First-principles data

We ran r²SCAN on the (311) surface of FeNiB (Fmmm) (remark: on (311), O nearest to Fe and Ni, H to B) and found that its DFT-r2SCAN reaction barrier for H2O dissociation starting from the free molecule and clean surface is 0.17 eV, its Ea(H2O* dissociation, r2SCAN) is 0.70 eV and its transition-state (TS) energy for H2O splitting at the r2SCAN level is 0.17 eV.
We ran r²SCAN on a (210) slab of CeAuZn intermetallic (Pnma) (remark: on (210), with the saddle 0.42 eV below the gas) and found that its DFT-r2SCAN reaction barrier for H2O dissociation starting from the free molecule and clean surface is 0.00 eV.
When the (10-12) surface of TiVB4 (P6/mmm) is calculated with r²SCAN (remark: on (10−12), with the saddle 0.13 eV below the gas), the DFT-r2SCAN reaction barrier for H2O dissociation starting from the free molecule and clean surface is 0.00 eV.